Simulation summary

Within DFT-PBEsol, ZrTi3Co2Ge2 in Pm is found to have a cell volume V (8 atoms) of 121.0 Å³. Within MACE-MPA-0+D3(BJ) (machine-learned potential), wolframite-type scandium tantalate is found to have a unit cell volume of 141.1 Å³ and a number of formula units Z of 2. Ru2AgCu3 in Amm2, no. 38 was studied in DFT-r2SCAN, where its unit-cell volume (Z = 2) equals 160.7 Å³. Within DFT-PBEsol, aluminum antimonate in P2/c, no. 13 is found to have a unit cell volume (12 atoms) of 120.8 Å³. Within DFT-r2SCAN, TaMo3W2Al2 in I4mm, no. 107 is found to have a volume of the conventional unit cell of 253.2 Å³, a number of formula units Z of 2 and a volume per atom of 15.82 Å³. Within PBE+D3(BJ), 1T-HfSe2 in P-3m1 is found to have a volume of the unit cell (Z = 1) of 72.53 Å³. Cu2MgSiSe4 in Pmn21 was studied in HSE06+D3, where its cell volume V equals 339.8 Å³, its number of formula units Z equals 2 and its volume per atom equals 21.24 Å³. zinc telluride in P6422, no. 181 was studied in DFT-HSE06, where its unit-cell volume (6 atoms) equals 156.6 Å³ and its volume per atom equals 26.10 Å³. Within DFT (LDA), silver in Im-3m, no. 229 is found to have a volume of the conventional unit cell (2 atoms) of 32.55 Å³. Within PET-OMat-S (machine-learned potential), HfZr2Pt3Ni3Zn3 in Imm2, no. 44 is found to have a unit-cell volume (Z = 2) of 373.5 Å³. LaFeAl5 in P4/mmm was studied in DFT-r2SCAN, where its conventional cell volume equals 133.2 Å³ and its number of atoms in the cell equals 7. Within r2SCAN+rVV10, ZrMnP2S in Pbcm, no. 57 is found to have a conventional cell volume (20 atoms) of 344.2 Å³. Within DFT-r2SCAN, Mn2Fe2Co3 in I4/mmm is found to have a unit-cell volume (14 atoms) of 157.7 Å³ and a volume per atom of 11.27 Å³. AgCu2AsS4 in Pmn21, no. 31 was studied in DFT-r2SCAN, where its unit cell volume (Z = 2) equals 311.5 Å³. Within DFT-PBE, filled skutterudite LaFe4P12 is found to have a cell volume (34 atoms) of 479.7 Å³ and a volume per atom of 14.11 Å³. Within DFT-r2SCAN, ZrTa2Ru2 in Cmcm is found to have a unit-cell volume (20 atoms) of 336.2 Å³. Cs3InGa8 in I-4m2, no. 119 was studied in DFT-r2SCAN, where its unit cell volume (Z = 2) equals 656.4 Å³ and its volume per atom equals 27.35 Å³. Rh2B in P63/mmc, no. 194 was studied in DFT-r2SCAN, where its volume of the conventional unit cell equals 69.00 Å³, its number of formula units Z equals 2 and its volume per atom equals 11.50 Å³. Within r2SCAN+rVV10, AgSn2Bi3 in P3m1, no. 156 is found to have a unit cell volume of 758.9 Å³ and a number of formula units Z of 4. Zr4RhAg in P4/mmm, no. 123 was studied in DFT-r2SCAN, where its unit cell volume (Z = 1) equals 122.1 Å³. Within TPSS, Al5P4As in I-4 is found to have a unit cell volume of 423.4 Å³ and a number of formula units Z of 2. CdAl4P4Se in R3m was studied in r2SCAN+D4, where its cell volume (hexagonal axes, Z = 3) equals 649.0 Å³ and its volume per atom equals 21.63 Å³. Within MACE-MPA-0 (machine-learned potential), La3Li3Sb4 in I-43d is found to have a volume of the unit cell of 1030 Å³ and a number of atoms in the cell of 40. HfZrV6Ge4 in Amm2 was studied in DFT-PBEsol, where its conventional cell volume equals 360.8 Å³, its number of atoms in the cell equals 24 and its volume per atom equals 15.03 Å³.